Calculated properties

r²SCAN gives monoclinic EuAl₃(BO₃)₄ (C2, no. 5) an upper limit of the phonon spectrum of 1472 cm-1, a highest LO phonon frequency at Γ of 1472 cm-1, a mean phonon frequency of 577 cm-1, a Debye temperature from the mean lattice vibrational frequency of 1108 K, a maximum phonon gap of 168 cm-1 and an E_ZPE of 107.4 meV/atom. r²SCAN gives orthorhombic Sm₂Ir₃Ge₅ (Ibam, no. 72) a formation energy per atom of -0.81 eV per atom. r²SCAN gives tetragonal BaNb₄O₆ (P4/mmm, no. 123) an average linear CTE at 100 K of 3.1 ppm/°C, an average linear CTE at 200 K of 5.4 ppm/°C, an average linear CTE at 300 K of 6.6 ppm/°C, an average linear CTE at 400 K of 7.3 ppm/°C, an average linear CTE at 500 K of 7.6 ppm/°C and an average linear CTE at 700 K of 7.9 ppm/°C. HSE06 predicts that hexagonal BaCu(CO₃)F₂ (P6₃/m, no. 176) has a high-frequency dielectric constant ε_∞ of 2.85, a real part of the refractive index of 1.69, a birefringence Δn of 0.105, a below-gap reflectance of 0.066 and an electronic dipole polarizability of 9.03 Å³ per formula unit. r²SCAN gives hexagonal LaIrSn (P-62m, no. 189) a lanthanum electric field gradient (V_zz) of -8.35 ×10²¹ V/m², a η_Q(La) of 0.97, a La NQCC (absolute value) of 41.6 MHz, a La NQR frequency ν_NQR (highest line) of 8.01 MHz, a tin electric field gradient (V_zz) of -9.96 ×10²¹ V/m² and a η_Q(Sn) of 0.14. r²SCAN+rVV10 predicts that orthorhombic La₂AgScSe₅ (Cmc2₁, no. 36) has an energy above the hull (EAH) of 44 meV/atom, a cohesive energy of the solid of 5.11 eV per atom and a crystallographic density D_x of 6.18 g/cm^3. r²SCAN+U predicts that monoclinic Ni₃Ti(PO₄)₄ (Pm, no. 6) has a 3d orbital population per Ni atom (occupied states) of 8.1, a normalized first moment of the occupied Ni 3d projected density of states about E_F of -3.05 eV, a 3d orbital population per Ti atom (occupied states) of 1.9, a normalized first moment of the occupied Ti 3d projected density of states about E_F of -4.19 eV, a 3p orbital population per P atom (occupied states) of 1.0 and a normalized first moment of the occupied P 3p projected density of states about E_F of -5.52 eV. r²SCAN+U gives tetragonal FeV₂O₆ (P4₂nm, no. 102) an energy above the hull (EAH) of 60 meV/atom and a crystallographic density D_x of 4.72 g/cm^3. r²SCAN+D3(BJ) gives trigonal HfTi₄S₄Se₆ (P3m1, no. 156) (-3.6% [1-100] uniaxial strain) a V/N of 20.9 Å^3/atom. MACE-MPA-0 (machine-learned potential) gives a Cd_{Ga} center in monoclinic In₂GaSb₃ (P2₁, no. 4) (site fraction 1/4) a ΔE_sub of 0.29 eV. HSE06 predicts that monoclinic HfZr₃Ni₄Ga₂Sb₂ (C2, no. 5) has a formation energy per atom of -0.83 eV per atom. r²SCAN predicts that orthorhombic Sc₃As₂ (Pnma, no. 62) has an elastic modulus c11 of 130 GPa, an elastic modulus c12 of 64.8 GPa, an elastic modulus c13 of 57.9 GPa, an elastic modulus c22 of 168 GPa, an elastic modulus c23 of 56.3 GPa and an elastic modulus c33 of 165 GPa.